First-principles data

BaPbCl (space group R3̄m) was studied in rev-vdW-DF2, where its cell volume (hexagonal axes, Z = 6) equals 627.6 Å³ and its volume per atom equals 34.87 Å³.

Within DFT (r2SCAN), In₇Ga₈Al₁₆MoO₄₈ (space group C2) is found to have a cell volume (Z = 2) of 1848 Å³.

Sc₃Ni₂Cu (space group P3̄m1) was studied in hybrid DFT (HSE06), where its cell volume (Z = 2) equals 194.8 Å³.

Ca₂InPO₂ (space group I4/mmm) was studied in DFT-PBEsol, where its cell volume (12 atoms) equals 209.2 Å³ and its volume per atom equals 17.44 Å³.

Within AM05, Zr₃PtRh₂Zn₃ (space group P6̄2m) is found to have a cell volume (Z = 1) of 148.9 Å³ and a volume per atom of 16.55 Å³.

Within r²SCAN-L, VSiGe (space group P3212) is found to have a cell volume of 122.2 Å³ and a number of atoms in the cell of 9.

Sc₃Al₂N₅ (space group Immm) was studied in PET-OMat-S (machine-learned potential), where its cell volume (20 atoms) equals 208.8 Å³.

high cristobalite (silicon dioxide) was studied in PBEsol+D3(BJ), where its cell volume equals 415.5 Å³ and its number of formula units Z equals 8.

Within HISS, CuNiGe4 (space group R-3m) (remark: doubtful: it relaxed to a cell whose proportions differ from the given one's by over 8%) is found to have a cell volume (hexagonal axes, Z = 3) of 289.0 Å³.

rock-salt TlBr (space group Fm-3m) was studied in DFT (LDA), where its cell volume (8 atoms) equals 271.1 Å³.

Within PET-OMat-S (machine-learned potential), CrSn₂ (space group P6₂22) is found to have a cell volume of 182.4 Å³, a number of formula units Z of 3 and a volume per atom of 20.27 Å³.

Ti₃InAl₂ (space group P4/mmm) was studied in r²SCAN+SOC, where its cell volume (6 atoms) equals 102.0 Å³ and its volume per atom equals 17.00 Å³.

CuMg₂InS₄ (space group Pmn2₁) was studied in DFT (r2SCAN), where its cell volume equals 351.7 Å³, its number of atoms in the cell equals 16 and its volume per atom equals 21.98 Å³.

La₂Cu (space group I4/mcm) was studied in r²SCAN+rVV10, where its cell volume equals 336.1 Å³ and its number of atoms in the cell equals 12.

SnGe₃Se₃Te (space group Pm) was studied in rev-vdW-DF2, where its cell volume equals 205.3 Å³ and its number of formula units Z equals 1.

Within r²SCAN+U, Zn₂Fe₃CrO₈ (space group R3̄m) is found to have a cell volume (hexagonal axes) of 447.3 Å³ and a number of formula units Z of 3.

Within MACE-MPA-0 (machine-learned potential), Pd3Te8 (space group R-3) is found to have a cell volume (hexagonal axes, Z = 3) of 879.2 Å³.

HfSnSe4 (space group P-3m1) was studied in PBE+D3(BJ), where its cell volume (6 atoms) equals 150.3 Å³.

dilithium peroxide (space group P1̄) was studied in DFT (r2SCAN), where its cell volume (Z = 3) equals 99.48 Å³.

Within rSCAN, elemental silver is found to have a cell volume of 68.97 Å³ and a number of atoms in the cell of 4.

TiSeTe (space group P6̄m2) was studied in DFT (LDA), where its cell volume (6 atoms) equals 135.8 Å³ and its volume per atom equals 22.63 Å³.

Y₄C₂O (space group Imma) was studied in DFT (r2SCAN), where its cell volume equals 513.2 Å³ and its number of atoms in the cell equals 28.

Bi₅Se₂S₃I₅ (space group Cm) was studied in DFT (r2SCAN), where its cell volume (Z = 2) equals 1063 Å³.

Within DFT (r2SCAN), Hf₂CoAs (space group P2₁/m) is found to have a cell volume (8 atoms) of 136.3 Å³.

Within DFT-PBEsol, TlGaSeTe (space group Pm) is found to have a cell volume of 440.2 Å³, a number of formula units Z of 4 and a volume per atom of 27.52 Å³.

Within SevenNet-l3i5 (machine-learned potential), 1:2 ordered perovskite barium magnesium niobium oxide is found to have a cell volume of 214.1 Å³ and a number of atoms in the cell of 15.

Sc₂V₂O₇ (space group C2/m) was studied in hybrid DFT (HSE06), where its cell volume (22 atoms) equals 278.1 Å³.

Within PET-OMat-S (machine-learned potential), HIrS₂ (space group P3m1) is found to have a cell volume (Z = 1) of 67.04 Å³.

Within DFT-PBEsol, LuScNb₂Si₂ (space group Ima2) is found to have a cell volume of 891.9 Å³ and a number of atoms in the cell of 48.

LaRh2Ge2 (space group I4/mmm) was studied in DFT (r2SCAN), where its cell volume (10 atoms) equals 186.9 Å³.

Within DFT-PBEsol, Y3CuPd3Ga4 (space group Imm2) is found to have a cell volume (22 atoms) of 403.2 Å³.

Within GFN1-xTB (tight binding), Si₂GeSn (space group P3m1) is found to have a cell volume (4 atoms) of 100.3 Å³.